HSE06 with independent particles, at long wavelengths run on PdMnO4 (P2_12_12), wavelength: 193 finished: long-wave refractive index by independent particles on HSE06's bands = 2.89, long-wave birefringence by independent particles on HSE06's bands = 0.105